Compound & Symmetry & Case & Functional & γ$_{el}$ [mJ/(mol K²)] & measured \\
\hline
1T-niobium ditelluride (NbTe2) & - & - & PBEsol+DMFT & 6.186 & NbTe2 (C2/m): Sommerfeld coefficient 3 mJ/(mol K²) \\
LaCoP & I41md & +1.6% biaxial strain in the (001) plane & PBEsol+DMFT & 12.831 & - \\